GdZnInSe₃ (space group No. 63) by r2SCAN+rVV10 -> magnetization M 0.00 μB/atom
Ti₅VIr₂ (space group No. 115) by r2SCAN meta-GGA -> ΔHf -0.60 eV atom⁻¹
YbMnO4 (space group I41/amd) by r2SCAN+U -> μ0M 0.15 T, DOS spin polarization at EF 100 %
SrScIn (space group No. 129) by r2SCAN meta-GGA -> partial DOS of Sr 4d states at EF per eV and Sr atom 0.050, partial DOS of Sc 3d states at EF per eV and Sc atom 0.13, partial DOS of In 5s states at EF per eV and In atom 0.001, partial DOS of In 5p states at EF per eV and In atom 0.17
Li₅Hf₂F₁₃ (space group No. 12) by r2SCAN shifted to the HSE06 gap -> direct-transition absorption onset at α = 1 × 10⁴ cm⁻¹ 9.47 eV, computed absorption onset relative to the band gap 0.16 eV, direct-transition absorption onset at α = 10 × 10⁴ cm⁻¹ 9.89 eV, direct optical absorption coefficient α at λ = 589 nm 0.00 per μm, ideal solar cell efficiency for a 0.5 μm thick absorber with direct absorption only 0.0 %
rutile germanium oxide, Al-on-Ge substitution complexed with a Ga-on-Ge substitution (AlGe–GaGe) by HSE06 hybrid DFT -> total magnetization for charge state q = 0 2 μB, total magnetization for charge state q = -1 1 μB, total magnetization for charge state q = -2 0 μB
Cs₂TeS₃ (space group No. 14) by r2SCAN+rVV10 shifted to the HSE06 gap -> long-wavelength refractive index 2.04, electronic dielectric constant 4.16, optical constant n at 589 nm 2.14, static electronic birefringence 0.097, birefringence (λ = 589 nm) 0.122, constringence 13
K₃AcPu₂S₆ (space group No. 12) by HSE06 hybrid DFT -> computed minimum direct energy gap 2.54 eV
Ba₂SrReO₆ (space group No. 148) by r2SCAN meta-GGA -> average electron effective mass 2.50 mₑ
Na₂GdIO₆ (space group No. 14) by r2SCAN meta-GGA -> 5d-projected electron count per Gd site in the occupied bands 1.2, occupied Gd 5d band centre relative to the VBM -2.88 eV, 4f-projected electron count per Gd site in the occupied bands 7.1, occupied Gd 4f band centre relative to the VBM -2.14 eV, 5p-projected electron count per I site in the occupied bands 1.4, occupied I 5p band centre relative to the VBM -5.82 eV
Ba₃Mn₂TiO₉ (space group No. 194) by r2SCAN+SOC -> magnetocrystalline anisotropy K -0.14 MJ/m³, magneto-crystalline anisotropy energy E_MCA -0.083 meV per magnetic atom
Na₂UTe₂O₁₀ (space group No. 12), (100)-oriented surface by band alignment in G0W0 (on r2SCAN's bands) -> surface G₀W₀ ionization energy (IE) of the lowest-energy facet 6.70 eV, depth of the G0W0 quasiparticle conduction band edge below the vacuum level 2.20 eV
PbLa₃VO₈ (space group No. 63), n-type conduction by r2SCAN+SOC -> Seebeck coefficient (1e+18 cm⁻³ doping, 300 K) -734 uV/K, Seebeck coefficient (1e+19 cm⁻³ doping, 300 K) -536 uV/K, Seebeck coefficient (1e+20 cm⁻³ doping, 300 K) -338 uV/K, Seebeck coefficient (1e+21 cm⁻³ doping, 300 K) -149 uV/K
Ba₂AgAu₆Bi (space group No. 12) by r2SCAN meta-GGA -> reflectance at a wavelength of 450 nm 54 %, reflectance at a wavelength of 550 nm 59 %, reflectance at a wavelength of 633 nm 63 %, reflectance at a wavelength of 650 nm 62 %
CaCuPu₂O₈ (space group No. 65) by r2SCAN meta-GGA -> magnetization M 0.25 μB/atom
NaAlH₃ (space group No. 44) by r2SCAN meta-GGA -> electron DOS mass mde 1.3 mₑ, 300 K effective density of conduction-band states NC 3.6e+19 cm^-3, CB1–CB2 separation 0.76 eV, hole mass 0.98 mₑ, effective hole mass for density of states calculations 4.0 mₑ, 300 K effective density of valence-band states NV 2e+20 cm^-3
epsilon-Ag₃Sn, +2% biaxial strain in the (001) plane by r2SCAN meta-GGA -> lowest optical phonon frequency at Γ (imaginary shown as negative) 59.39 cm^-1
Mn₂IrCo₂AuAl₂ (space group No. 74) by SCAN+rVV10 -> magnetization M 1.26 μB/atom
Al₂SbAs (space group No. 123) by DFT (PBEsol) (remark: doubtful) -> lowest optical phonon frequency at Γ (imaginary shown as negative) -49.41 cm^-1
alpha-manganese(II) pyrovanadate by r2SCAN+U -> energy above hull (E_hull) 0.0 meV/atom, density 3.83 g/cm³; vs experiment: Mn2V2O7 (thortveitite type, C2/m): density 3.8 g/cm³ (X-ray)
K₃AgAu₂Cl₉ (space group No. 164) by r2SCAN+rVV10 -> EFG tensor eigenvalue Vzz for Ag -0.38 ×10²¹ V/m², electric field gradient asymmetry η at the silver nucleus 0.00
Ba₃ScTi₂O₉ (space group No. 164), neutral Ti monovacancy (VTi), 30-atom cell, from the pure elements by r2SCAN+D3(BJ)-ATM -> formation energy 15.45 eV
Ra₃Sc₂UO₉ (space group No. 164) by r2SCAN meta-GGA -> 2p-projected electron count per O site in the occupied bands 5.0, occupied O 2p band centre relative to the VBM -1.78 eV
Cu2MgSiSeS3 (space group Cm), (001) surface, ending in half a plane of Cu over SeS, from the bulk band edges by r2SCAN meta-GGA -> E_vac − E_CBM 3.10 eV
Sr4Bi6O19 (space group I23) by r2SCAN meta-GGA -> largest longitudinal piezoelectric stress constant 0.46 C/m², maximum d33 over all directions 12.0 pC/N, largest shear component of the piezoelectric strain tensor 20.7 pC/N, hydrostatic d coefficient magnitude 0.0 pC/N, piezoelectric voltage constant g33 maximized over crystal orientation 90.4 mV m/N, maximum piezoelectric coupling k² for the thickness mode 2.1 %
Sc₄TiAl₃ (space group No. 123) by r2SCAN meta-GGA -> shear modulus 50.0 GPa, elastic modulus (E) 124 GPa, Poisson's ratio ν 0.24, density 3.23 g/cm³, inverse volume compressibility 79.7 GPa, universal anisotropy 2.5
Fm-3m Au(111) on Fd-3m Ge(111), fit 3 by r2SCAN+rVV10 -> minimum atom–atom distance between film and substrate 2.44 Å, interface dipole potential 0.198 eV
Y3AlO6 (space group Cmc21), F on O's site, site 8b at 0.16 0.02 0.27 by HSE06 hybrid DFT -> (+1/0) charge transition level above the VBM 5.41 eV, donor ionization energy (+1/0) 0.67 eV
Zr₂Rh₃Pt₃ (space group No. 47) by r2SCAN meta-GGA -> density of states at the Fermi level 0.73 per eV per atom
Al₃₁Bi₂Sb₁₅As₁₆ (space group No. 1) by HSEsol -> computed electronic band gap 0.82 eV
Cl₃F (space group No. 36) by r2SCAN+rVV10 -> energy separation between the two highest valence bands 0.00 eV
trirutile Cr₂WO₆ by r2SCAN+U -> energy lowering from the most stable collinear to a spiral spin structure 0.0 meV per magnetic atom, fraction of the spin-twist energy cost canceled by competing exchange interactions 15 %, spin-spiral turn angle between the closest neighbors that turn, measured from collinear alignment 0.00 deg, spin rotation per unit length along the spiral propagation direction 0 ° per nm